Calculations on cubic perovskite NbSrO3 (biaxially strained by +1% in the (001) plane) with MACE-MPA-0 (machine-learned potential) yield an E_strained − E_unstrained of 3.043 meV per atom and a mean in-plane normal stress in the tension-positive convention of 3.508 GPa.
Calculations on As on Si's site next to interstitial F in zinc-blende SiGe in F-43m (an ordered alloy) with DFT-HSE06 (remark: As_Si–F_i(+2) can rearrange into a lower defect) yield a total spin moment for q = +2 of 0 Bohr magnetons.
With DFT-r2SCAN, we obtain for the GaMnV6(111) surface in Pm-3 (terminated by half a plane of Ga, with 3 V beneath) an outward displacement of the outermost Ga atoms relative to the slab centre of -0.01 angstrom.
Calculations on FeNiAg2F7 in Imma with r2SCAN+U yield a second-order elastic constant C11 of 145 GPa, a second-order elastic constant C12 of 73.9 GPa, a second-order elastic constant C13 of 57.0 GPa, a second-order elastic constant C22 of 119 GPa, a second-order elastic constant C23 of 68.9 GPa and a second-order elastic constant C33 of 108 GPa.
Calculations on GdPtSn in Pnma with DFT-r2SCAN yield an orbital-resolved DOS at E_F for Gd 5d (eV⁻¹ per Gd atom) of 0.54, an orbital-resolved DOS at E_F for Gd 4f (eV⁻¹ per Gd atom) of 0.041, an orbital-resolved DOS at E_F for Pt 5d (eV⁻¹ per Pt atom) of 0.20, an orbital-resolved DOS at E_F for Sn 5s (eV⁻¹ per Sn atom) of 0.032 and an orbital-resolved DOS at E_F for Sn 5p (eV⁻¹ per Sn atom) of 0.37.
Calculations on IrNbZr2 in P4/mmm with DFT-r2SCAN yield a mean atoms-in-molecules (AIM) charge on Zr of 1.21 e, a mean atoms-in-molecules (AIM) charge on Nb of -0.30 e and a mean atoms-in-molecules (AIM) charge on Ir of -2.12 e.
Calculations on Pt4RhTa5 in P4/mmm with DFT-r2SCAN yield an unscreened Drude plasma energy of 6.12 eV, a minimum unscreened ħω_p over polarizations of 5.16 eV, a lowest plasmon frequency of 14.38 eV, a localised surface plasmon Q factor (−ε_1/ε_2) for 633 nm light of 0.11, an α_s (opaque sample) of 37 % and a VLT (10 nm film) of 16 %.
Calculations on RhOsEuSi2 in I-4m2 with DFT-r2SCAN yield a C_abs/V of a small sphere in water (400–700 nm) of 17 μm²/μm³ and a C_abs/V of a small sphere in water (700–1350 nm) of 7.7 μm²/μm³.
Calculations on GaCoGe in Pnma (biaxially strained by -1.5% in the (001) plane) with DFT-r2SCAN yield a lattice parameter a of 7.652 angstrom, a length of lattice vector b of 3.919 angstrom, a c-axis lattice parameter of 5.654 angstrom, a crystallographic density D_x of 7.884 g/cm³, a mean nearest-neighbor separation of 2.363 angstrom and a shortest Co–X distance (X in the first shell) of 2.350 angstrom.
Calculations on NbIr2Al5 in I4/mmm with DFT-PBEsol yield a single-crystal elastic constant C33 of 252.4 GPa, a single-crystal elastic constant C44 of 103.4 GPa, a Poisson's ratio ν_H in the Hill approximation of 0.240, a polycrystalline longitudinal sound velocity of 5.957 km/s, a S-wave velocity of the polycrystalline material of 3.484 km/s and an elastic Debye temperature θ_D of 468.4 K.
With DFT-r2SCAN, we obtain for CdRbCs2F6 in Fm-3m a Cs 5p electron count per atom (filled states) of 6.0, an E_F-referenced center of mass of the occupied Cs 5p partial DOS of -5.60 eV, a Rb 4p electron count per atom (filled states) of 5.9, an E_F-referenced center of mass of the occupied Rb 4p partial DOS of -7.54 eV, a Cd 4d electron count per atom (filled states) of 9.7 and an E_F-referenced center of mass of the occupied Cd 4d partial DOS of -5.72 eV.
With PET-OMAD-S (machine-learned potential), we obtain for La3Cu3Bi4 in I-43d (-1% uniaxial strain along [110]) an E_strained − E_unstrained of 0.706 meV per atom and a uniaxial stress (+ tensile, − compressive) of -0.912 GPa.
Calculations on SrSbF7 in P-1 (T = 300 K) with DFT-r2SCAN yield an a-axis lattice thermal conductivity of a single 100 nm grain of 1.1 W/(m K), a lattice thermal conductivity along the b axis within a single 100 nm grain of 0.73 W/(m K) and a single-grain lattice thermal conductivity κ_l (c axis, 100 nm grain) of 0.79 W/(m K).
With HSE06+SOC, we obtain for hole-type charge carriers in CdV2O6 (cadmium metavanadate) in C2/m a thermoelectric power at room temperature and a carrier density of 1e+18 cm⁻³ of 787 μV K⁻¹, a thermoelectric power at room temperature and a carrier density of 1e+19 cm⁻³ of 588 μV K⁻¹, a thermoelectric power at room temperature and a carrier density of 1e+20 cm⁻³ of 390 μV K⁻¹ and a thermoelectric power at room temperature and a carrier density of 1e+21 cm⁻³ of 195 μV K⁻¹.
Calculations on La4Bi2N in P21/m with r2SCAN+rVV10 yield a zz component of the N electric-field-gradient tensor in its principal axis system of -0.85 ×10²¹ V/m², a quadrupole asymmetry parameter for nitrogen of 0.33, a magnitude of C_Q(N) of 0.419 MHz and a highest-frequency N NQR line of 0.349 MHz.
Calculations on MgTa2O6 (magnesium tantalate) in P321 (T = 300 K) with DFT-r2SCAN yield a lattice thermal conductivity (κ_l) along [100] of 6.2 W/(m K), a κ_L,b of 6.2 W/(m K) and a lattice thermal conductivity along [001] of 9.4 W/(m K).
With DFT-r2SCAN, we obtain for D019 Mn3Ga in P63/mmc an imaginary dielectric function ε_2 (interband only) at 0.5 eV of 80, an imaginary dielectric function ε_2 (interband only) at 0.75 eV of 49, an imaginary dielectric function ε_2 (interband only) at 1 eV of 34, an imaginary dielectric function ε_2 (interband only) at 1.25 eV of 28, an imaginary dielectric function ε_2 (interband only) at 1.5 eV of 21 and an imaginary dielectric function ε_2 (interband only) at 2 eV of 16.
With r2SCAN+rVV10, we obtain for C6H6AgNO2 in P21/c a hull distance of 277 meV per atom, a cohesive energy E_c of 4.82 eV/atom and a crystallographic density D_x of 2.49 g/cm³.
Calculations on Ba4RbSb3O in I4/mcm with r2SCAN+rVV10 yield a zz component of the Rb electric-field-gradient tensor in its principal axis system of 4.33 ×10²¹ V/m², a quadrupole asymmetry parameter for rubidium of 0.00, a magnitude of C_Q(Rb) of 14.0 MHz, a highest-frequency Rb NQR line of 6.99 MHz, a zz component of the Ba electric-field-gradient tensor in its principal axis system of -7.65 ×10²¹ V/m² and a quadrupole asymmetry parameter for barium of 0.94.
Calculations on CuRu4Zr5 in P4/mmm with DFT-r2SCAN yield a second-order elastic constant C11 of 321 GPa, a second-order elastic constant C12 of 105 GPa, a second-order elastic constant C13 of 111 GPa, a second-order elastic constant C33 of 277 GPa, a second-order elastic constant C44 of 65.6 GPa and a second-order elastic constant C66 of 61.8 GPa.
Calculations on Au2Pd3Sb2 in C2/m with DFT-r2SCAN yield a heat of formation of -0.2 eV/atom.
Calculations on Rh6Zn5Si in Immm with DFT-r2SCAN yield a zz component of the Si electric-field-gradient tensor in its principal axis system of 0.61 ×10²¹ V/m² and a quadrupole asymmetry parameter for silicon of 0.98.
Calculations on InBi3O7 in C2221 with HSE06+SOC yield an intrinsic conductivity per unit relaxation time (σ/τ) at room temperature of 0.0042 ×10¹⁸ per Ω m s, an intrinsic conductivity per unit relaxation time (σ/τ) at T = 600 K of 0.48 ×10¹⁸ per Ω m s and an intrinsic conductivity per unit relaxation time (σ/τ) at T = 900 K of 2.5 ×10¹⁸ per Ω m s.
Calculations on ZnMnY2C in P4/mmm with DFT-r2SCAN yield a colour parameter L* of 75, an a* of -1, a color parameter b* of 3 and a chroma C* of 3.